* Mn3Co2Ni7 in Pmmm, no. 47: GGA-PBEsol distance from Mn to its farthest first-shell neighbor 2.491 Å